Calculated properties

According to HSE06, tetragonal GaB4P4Sb in I-4, tetragonal has a calculated Eg of 1.7 eV.
According to r²SCAN+rVV10, orthorhombic InGaN2(010) [wurtzite (10-10)] on top of trigonal SiO2(10-10) has a d_min (film–substrate) of 1.76 Å.
According to r²SCAN shifted to the HSE06 gap, SrAl2Sb2O7 in R32 has a n∞ of 1.83, an electronic part of the relative permittivity (εel) of 3.34, an index of refraction n for 589 nm light of 1.87, an optical birefringence (λ → ∞) of 0.102, a Δn at 589 nm of 0.121 and an Abbe number of 26.
According to r²SCAN, orthorhombic MgPd2In in Cmcm, orthorhombic has a wavelength of the reflectance dip of 410 nm and a reflectance at the dip of 33 %.